DFT results

When tetragonal lithium copper phosphide LiCu2P2 (space group I4/mmm) is calculated with r2SCAN, the r2SCAN resistivity of a square wire of width 8 nm at room temperature is 26.6 μΩ cm and the weight resistivity due to phonon scattering (T = 300 K) is 46.3 μΩ cm g/cm³.

When HfZr2CdB4 (space group P-6m2) is calculated with r2SCAN, the r2SCAN resistivity of a square wire of width 8 nm at room temperature is 28.4 μΩ cm.

We ran r2SCAN on YZnGa (space group P63mc) and found that its r2SCAN resistivity of a square wire of width 8 nm at room temperature is 48.1 μΩ cm.

We ran r2SCAN on hexagonal ScNb2C2P (space group P6_3/mmc) and found that its r2SCAN resistivity of a square wire of width 8 nm at room temperature is 56.3 μΩ cm.